Calculated properties

crystal & space group & system & functional & remark & net magnetization [μ_B/atom] \\
\hline
MgFe$_{2}$RuC & P4/mmm & - & r²SCAN & - & 0.00 \\
AgTiO$_{3}$ & P$\bar{1}$ & - & r²SCAN & - & 0.00 \\
Mn$_{4}$Ir$_{2}$Co$_{4}$NiPdGa$_{4}$ & I$\bar{4}$2m & - & r²SCAN & - & 1.19 \\
Sn2MnTe4 & R-3m & - & v2-sregTM & - & 0.54 \\
Hf$_{2}$VS$_{4}$Se$_{2}$ & Cm & - & rev-vdW-DF2 & - & 0.12 \\
FeNiPt$_{2}$ & I4/mmm & - & r²SCAN & - & 1.24 \\
Fe$_{2}$CuCo$_{2}$Pt$_{4}$ & C2/m & - & GGA-PBEsol & - & 1.13 \\
MnAg$_{3}$Zn$_{12}$ & P4/mmm & - & r²SCAN & - & 0.00 \\
Ag2CdVTe4 & I-42m & -1% uniaxial strain along [001] & DFT-LDA & - & 0.13 \\
Co4GeC13O13 & P-1 & - & r²SCAN+rVV10 & - & 0.00 \\
B2 CoAl & Pm$\bar{3}$m & - & rVV10 & - & 0.00 \\
Ca$_{3}$TaO$_{6}$ & C2/m & - & r²SCAN & - & 0.10 \\
Fr$_{2}$AmB$_{2}$O$_{7}$ & C2/c & - & r²SCAN & - & 0.25 \\
ZnNiF4 & Cmmm & - & r²SCAN+U & - & 0.00 \\
VIrCoNi & Pmmm & - & mBEEF & doubtful & 0.21 \\
NiCu & P6$_{3}$/mmc & - & r²SCAN & - & 0.00 \\
beta-Sn & I41/amd & - & r²SCAN & - & 0.00 \\
SrCo4In6 & Fmm2 & - & r²SCAN & - & 0.55 \\
tavorite-type Fe(SO$_{4}$)(OH) & - & - & r²SCAN+U & - & 0.00 \\
Co$_{5}$Ge & Cmmm & - & DFT-LDA & - & 0.83 \\
CsGdSeS & P63mc & - & r²SCAN+rVV10 & - & 0.00 \\
Sc$_{3}$MgAg$_{4}$ & Im$\bar{3}$m & - & r²SCAN & - & 0.00 \\
CdCl2-type NiI$_{2}$ & R$\bar{3}$m & - & GGA-PBEsol & in its own antiferromagnetic order & 0.00 \\
CaPuBr$_{4}$ & C2/m & - & r²SCAN+rVV10 & - & 1.00 \\